First-principles data

At the r²SCAN+rVV10 level, CsYVS4 (space group No. 11) shows an energy above the hull (EAH) of 65 meV per atom, a cohesive energy Ec of 4.85 eV/atom and a density of 3.47 g/cm^3.
At the r²SCAN+U level, Sc3VO6 (space group No. 148) (remark: the magnetic order is undecided) shows a maximum local moment m_max of 1.53 μ_B and a volume magnetization μ0M of 0.00 T.
At the DFT-r2SCAN level, Ca2NiCuSn4 (space group Amm2) shows a magnitude of CQ(Cu) of 6.02 MHz and a max. NQR freq. (Cu) of 3.01 MHz.
At the DFT-r2SCAN level, Sr4ZnGa2 (space group I4/mmm) shows a logarithmic volume derivative of the magnetic moment of 3.29 and a bulk modulus of elasticity of 26.0 GPa.
According to DFT-HSE06, NaV4O10 (space group No. 2) has a calculated Eg of 1.85 eV.
According to DFT-PBEsol, a neutral Y-on-Pt antisite in Y2PtAg (space group P4/mmm) (32-atom cell, from the pure elements) has a formation energy of 3.24 eV.
According to DFT-r2SCAN, MgPdF6 (space group No. 148) has an energy above the hull (EAH) of 0.0 meV per atom, a cohesive energy Ec of 3.74 eV/atom and a density of 4.24 g/cm^3. Experimentally, it has a density of 4.21 g/cm³ (LiSbF6 type, X-ray).
At the r²SCAN with HSE06 band edges level, a Cu antisite on the Ge site (Cu_{Ge}) in monoclinic Cu2GeS3 (space group No. 9) (remark: further charges may be stable) shows a number of unpaired spins in charge state 0 of 1, a number of unpaired spins in charge state -1 of 2 and a number of unpaired spins in charge state -2 of 1.
At the r²SCAN+rVV10 with HSE06 band edges level, BaMg2P2(10-11) (P-3m1) covered by ScAlO3(001) (Pnma) shows a VBO (ScAlO3 relative to BaMg2P2) of -2.85 eV and a CBO (ScAlO3 relative to BaMg2P2) of 1.93 eV.
At the PBE+D3 level, antifluorite Be2B shows an incompressibility of 156 GPa. In experiments on it, the bulk modulus is 126 GPa (ceramic, ultrasonic velocity).
At the r²SCAN+rVV10 level, 1L-GaSe/1L-Sb2Te2Se shows an interface binding energy of 13.37 meV Å⁻², a separation between the two sheets of 3.647 angstrom and a potential step due to the interface dipole of -0.033 eV.
According to DFT (LDA), substitutional Ag on the Mg site (Ag_{Mg}) in NaMgSb (space group No. 129) (1 out of 16) (remark: doubtful: it includes the strain energy of another functional's geometry) has a substitution energy E_sub of 0.93 eV.
At the r²SCAN+rVV10 with HSE06 band edges level, BaSnO3(110) (Pm-3m) covered by CuScS2(11-20) (P3m1) shows a VBO (CuScS2 relative to BaSnO3) of 2.66 eV and a CBO (CuScS2 relative to BaSnO3) of 1.92 eV.
At the r²SCAN+rVV10 level, Sr3Ce2PuAs6 (space group No. 12) shows an electron effective mass along the b axis of 24 m_e and a me* at 3° from [101] of 49 m_e.
According to DFT-r2SCAN, a neutral Cu vacancy (V_{Cu}) (next to 10 Cu and 2 Sn) in Cu8Sn (space group No. 139) (supercell of 27 atoms) has an average outward breathing displacement of the defect's nearest neighbours of -0.018 angstrom and a maximum displacement of a host atom from its unrelaxed position of 0.153 angstrom.
According to DFT-HSE06, Al3PAs2 (space group No. 156) (+2% uniaxial deformation along [1-100], cell otherwise fixed) has a calculated Eg of 2.04 eV.
According to DFT-HSE06, Na4HoNp3N8 (space group No. 12) (remark: 4f levels left out) has a calculated band gap in one spin channel of 2.22 eV.
According to r²SCAN+U, CrP2O6 (space group No. 15) has an average Bader volume per Cr atom of 16.9 Å^3, an average Bader volume per P atom of 2.9 Å^3 and an average Bader volume per O atom of 17.4 Å^3.
According to PBEsol + SOC, W3Mo (space group P2/m) has an energy of the highest-frequency phonon mode of 32 meV.
At the rVV10 level, a sheet of ZrSnS2Te2 (space group Pm) (1 layer) shows an E_form of -0.65 eV/atom.
According to r²SCAN+U, Ag2NiF6 (space group No. 136) has an electron spin polarisation at εF of -100 %.
At the DFT-r2SCAN level, CdSb2 (space group No. 98) shows a total magnetic moment per atom of 0.00 μ_B/atom.
According to r²SCAN+rVV10, C20H22N2NiO10S2 (space group No. 2) has an effective valence band density of states (300 K) of 8.4e+20 cm⁻³, an energy offset ΔE to the next same-spin valence band of 0.52 eV and a magnitude of the VBM offset between spin channels of 0.41 eV.
According to DFT-r2SCAN, a LuBiO4(021) slab (space group No. 15) (top layer a half-occupied layer of O, then a half-occupied layer of O and O, from the bulk band edges) has a surface ionization potential of 6.59 eV.
At the PET-OMAD-S (machine-learned potential) level, Zr4Al7B (space group No. 187) shows a shear modulus (VRH average) of 57.50 GPa, an E_Hill of 146.2 GPa, a maximum zone-centre phonon frequency ω_max of the modelled cell of 470.3 cm⁻¹, a ν_VRH of 0.271, an aggregate compressional wave velocity VP of 6.286 km s⁻¹ and a polycrystalline shear wave velocity of 3.524 km s⁻¹.
According to DFT-r2SCAN, Nd4GaSbS9 (space group No. 41) has an average Bader volume per Nd atom of 18.9 Å^3, an average Bader volume per Ga atom of 12.3 Å^3, an average Bader volume per Sb atom of 22.8 Å^3 and an average Bader volume per S atom of 27.4 Å^3.
At the DFT-r2SCAN level, CaPt2ZnAl (space group I-4m2) shows an intraband plasma frequency of 5.87 eV, an rms Fermi velocity ⟨v_F²⟩^(1/2) of 8.47 ×10⁵ m/s, a product of resistivity and mean free path of 12.6 ×10⁻¹⁶ Ω m², a lowest Drude plasma frequency of 5.83 eV, a plasma frequency along the direction where it is highest of 5.95 eV and a ρλ product along the best axis of 12.4 ×10⁻¹⁶ Ω m².
According to Meep, on r²SCAN with the gap of HSE06, AuI (space group No. 138) has an extinction ratio of the wire grid at 193 nm of 20.0 dB and a wire-grid transmittance T at λ = 193 nm of 27 %.
At the r²SCAN+rVV10 level, C9H10Br3NO (space group No. 2) shows a stiffness matrix element C45 of 0.7 GPa, a stiffness matrix element C46 of 0.1 GPa and a stiffness matrix element C56 of -2.0 GPa.
According to DFT-r2SCAN, Fe2Si (space group No. 62) has a calculated Eg of 0.00 eV.
At the SevenNet-l3i5 (machine-learned potential) level, SrAg6Sn2 (space group P4/mmm) (remark: doubtful: it relaxed to a cell whose proportions differ from the given one's by over 8%) shows an incompressibility of 54 GPa.
According to r²SCAN+rVV10, CsSbCl4 (space group No. 12) has a DOS effective mass md* of the conduction band of 3.6 m_e, a CB effective density of states at 300 K of 1.7e+20 cm⁻³, an energy distance from the lowest conduction band to the next of 0.00 eV, a mh of 2.5 m_e, a mdh* of 7.3 m_e and an effective valence band density of states (300 K) of 4.9e+20 cm⁻³.